{"formula": "trigonal RbCaUBr6", "sg": "P-31c", "xc": "r2SCAN+U", "CBM effective mass [m_e]": 9.80}
{"formula": "(101) tetragonal TbTi2Ga4 surface", "sg": "I4/mmm", "case": "film thickness 8.4 Å", "xc": "DFT-PBEsol", "net magnetization [μ_B/atom]": 0.9}
{"formula": "TiV6Fe2", "sg": "C2/m", "xc": "DFT-r2SCAN", "titanium 3d density of states at the Fermi energy per eV per titanium atom": 0.55, "vanadium 3d density of states at the Fermi energy per eV per vanadium atom": 0.80, "iron 3d density of states at the Fermi energy per eV per iron atom": 0.32}
{"formula": "La3Rh8Bi", "sg": "R3m", "xc": "DFT-r2SCAN", "real part of the relative permittivity at 633 nm": -5.1, "imaginary relative permittivity (2nk) at 633 nm": 24}